{"formula": "amorphous In50Hf27Si17Ge6 oxide", "xc": "r2SCAN+rVV10", "remark": "a learned potential made the glass", "harmonic specific heat at 100 K [J/(g K)]": 0.155, "harmonic specific heat at 150 K [J/(g K)]": 0.227, "harmonic specific heat at 200 K [J/(g K)]": 0.282, "harmonic specific heat at 250 K [J/(g K)]": 0.324, "harmonic specific heat at 300 K [J/(g K)]": 0.356, "harmonic specific heat at 400 K [J/(g K)]": 0.398}
{"formula": "a-Co77Ti10B13", "xc": "r2SCAN", "remark": "a learned potential made the glass", "harmonic specific heat at 100 K [J/(g K)]": 0.237, "harmonic specific heat at 150 K [J/(g K)]": 0.327, "harmonic specific heat at 200 K [J/(g K)]": 0.378, "harmonic specific heat at 250 K [J/(g K)]": 0.408, "harmonic specific heat at 300 K [J/(g K)]": 0.428, "harmonic specific heat at 400 K [J/(g K)]": 0.450}
{"formula": "melt-quenched amorphous 94.7HfO2·5.3Al2O3", "xc": "r2SCAN+rVV10", "remark": "a learned potential made the glass", "harmonic specific heat at 500 K [J/(g K)]": 0.336, "harmonic specific heat at 600 K [J/(g K)]": 0.347}
{"formula": "melt-quenched amorphous La0.88Si0.12O1.174N0.258", "xc": "r2SCAN+rVV10", "remark": "a learned potential made the glass", "harmonic specific heat at 500 K [J/(g K)]": 0.378, "harmonic specific heat at 600 K [J/(g K)]": 0.387}
{"formula": "a-Ta46Ti44Ni10", "xc": "r2SCAN", "remark": "a learned potential made the glass; some cells are partly ordered", "harmonic specific heat at 500 K [J/(g K)]": 0.222, "harmonic specific heat at 600 K [J/(g K)]": 0.223}
{"formula": "melt-quenched amorphous Ge24Sb8Te18S50", "xc": "r2SCAN+rVV10", "remark": "a learned potential made the glass", "harmonic specific heat at 500 K [J/(g K)]": 0.364, "harmonic specific heat at 600 K [J/(g K)]": 0.368}
{"formula": "melt-quenched amorphous Li37.5P12.5S50", "xc": "r2SCAN+rVV10", "remark": "a learned potential made the glass", "harmonic specific heat at 500 K [J/(g K)]": 1.04, "harmonic specific heat at 600 K [J/(g K)]": 1.06}
{"formula": "melt-quenched amorphous Ge19Te73Se8", "xc": "r2SCAN+rVV10", "remark": "a learned potential made the glass", "harmonic specific heat at 500 K [J/(g K)]": 0.218, "harmonic specific heat at 600 K [J/(g K)]": 0.218}
{"formula": "amorphous Ga57In43 oxide", "xc": "r2SCAN+rVV10", "remark": "a learned potential made the glass", "harmonic specific heat at 100 K [J/(g K)]": 0.183, "harmonic specific heat at 150 K [J/(g K)]": 0.268, "harmonic specific heat at 200 K [J/(g K)]": 0.335, "harmonic specific heat at 250 K [J/(g K)]": 0.385, "harmonic specific heat at 300 K [J/(g K)]": 0.421, "harmonic specific heat at 400 K [J/(g K)]": 0.468}
{"formula": "melt-quenched amorphous Ge10Sb25Te10Se55", "xc": "r2SCAN+rVV10", "remark": "a learned potential made the glass", "harmonic specific heat at 500 K [J/(g K)]": 0.262, "harmonic specific heat at 600 K [J/(g K)]": 0.263}
{"formula": "melt-quenched amorphous Ge30Sb33S37", "xc": "r2SCAN+rVV10", "remark": "a learned potential made the glass", "harmonic specific heat at 500 K [J/(g K)]": 0.329, "harmonic specific heat at 600 K [J/(g K)]": 0.332}
{"formula": "amorphous Ni57Fe33B10", "xc": "r2SCAN", "remark": "a learned potential made the glass", "harmonic specific heat at 100 K [J/(g K)]": 0.238, "harmonic specific heat at 150 K [J/(g K)]": 0.327, "harmonic specific heat at 200 K [J/(g K)]": 0.377, "harmonic specific heat at 250 K [J/(g K)]": 0.405, "harmonic specific heat at 300 K [J/(g K)]": 0.423, "harmonic specific heat at 400 K [J/(g K)]": 0.442}
{"formula": "melt-quenched amorphous 78SiO2·22MgO", "xc": "r2SCAN+rVV10", "remark": "a learned potential made the glass", "harmonic specific heat at 500 K [J/(g K)]": 0.991, "harmonic specific heat at 600 K [J/(g K)]": 1.05}
{"formula": "melt-quenched amorphous Ge9Si10As27Se54", "xc": "r2SCAN+rVV10", "remark": "a learned potential made the glass", "harmonic specific heat at 500 K [J/(g K)]": 0.336, "harmonic specific heat at 600 K [J/(g K)]": 0.338}
{"formula": "melt-quenched amorphous 47.1Ta2O5·52.9MgO", "xc": "r2SCAN+rVV10", "remark": "a learned potential made the glass", "harmonic specific heat at 500 K [J/(g K)]": 0.416, "harmonic specific heat at 600 K [J/(g K)]": 0.432}
{"formula": "melt-quenched amorphous Zr80N20", "xc": "r2SCAN", "remark": "a learned potential made the glass", "harmonic specific heat at 100 K [J/(g K)]": 0.186, "harmonic specific heat at 150 K [J/(g K)]": 0.237, "harmonic specific heat at 200 K [J/(g K)]": 0.267, "harmonic specific heat at 250 K [J/(g K)]": 0.284, "harmonic specific heat at 300 K [J/(g K)]": 0.296, "harmonic specific heat at 400 K [J/(g K)]": 0.309}
{"formula": "amorphous Sn57Al35Zn8 oxide", "xc": "r2SCAN+rVV10", "remark": "a learned potential made the glass", "harmonic specific heat at 100 K [J/(g K)]": 0.166, "harmonic specific heat at 150 K [J/(g K)]": 0.261, "harmonic specific heat at 200 K [J/(g K)]": 0.340, "harmonic specific heat at 250 K [J/(g K)]": 0.401, "harmonic specific heat at 300 K [J/(g K)]": 0.447, "harmonic specific heat at 400 K [J/(g K)]": 0.508}
{"formula": "a-Fe59Cr25Si5B11", "xc": "r2SCAN", "remark": "a learned potential made the glass", "harmonic specific heat at 500 K [J/(g K)]": 0.489, "harmonic specific heat at 600 K [J/(g K)]": 0.495}
{"formula": "melt-quenched amorphous Si0.67Al0.33O0.976N0.573", "xc": "r2SCAN+rVV10", "remark": "a learned potential made the glass", "harmonic specific heat at 500 K [J/(g K)]": 0.978, "harmonic specific heat at 600 K [J/(g K)]": 1.04}
{"formula": "melt-quenched amorphous 58.5SiO2·17Al2O3·24.6ZrO2", "xc": "r2SCAN+rVV10", "remark": "a learned potential made the glass", "harmonic specific heat at 100 K [J/(g K)]": 0.229, "harmonic specific heat at 150 K [J/(g K)]": 0.365, "harmonic specific heat at 200 K [J/(g K)]": 0.478, "harmonic specific heat at 250 K [J/(g K)]": 0.570, "harmonic specific heat at 300 K [J/(g K)]": 0.645, "harmonic specific heat at 400 K [J/(g K)]": 0.753}
{"formula": "melt-quenched amorphous Sb16Te84", "xc": "r2SCAN+rVV10", "remark": "a learned potential made the glass", "harmonic specific heat at 500 K [J/(g K)]": 0.195, "harmonic specific heat at 600 K [J/(g K)]": 0.196}
{"formula": "melt-quenched amorphous Si21B53N26 (2.115 g/cc)", "xc": "r2SCAN+rVV10", "remark": "a learned potential made the glass", "harmonic specific heat at 100 K [J/(g K)]": 0.234, "harmonic specific heat at 150 K [J/(g K)]": 0.424, "harmonic specific heat at 200 K [J/(g K)]": 0.603, "harmonic specific heat at 250 K [J/(g K)]": 0.760, "harmonic specific heat at 300 K [J/(g K)]": 0.894, "harmonic specific heat at 400 K [J/(g K)]": 1.10}
{"formula": "melt-quenched amorphous 41Al2O3·29.9Li2O·29.1SiO2", "xc": "r2SCAN+rVV10", "remark": "a learned potential made the glass", "harmonic specific heat at 500 K [J/(g K)]": 1.16, "harmonic specific heat at 600 K [J/(g K)]": 1.22}
{"formula": "melt-quenched amorphous Si18C82 (2.303 g/cc)", "xc": "r2SCAN+rVV10", "remark": "a learned potential made the glass", "harmonic specific heat at 100 K [J/(g K)]": 0.173, "harmonic specific heat at 150 K [J/(g K)]": 0.335, "harmonic specific heat at 200 K [J/(g K)]": 0.496, "harmonic specific heat at 250 K [J/(g K)]": 0.644, "harmonic specific heat at 300 K [J/(g K)]": 0.776, "harmonic specific heat at 400 K [J/(g K)]": 0.990}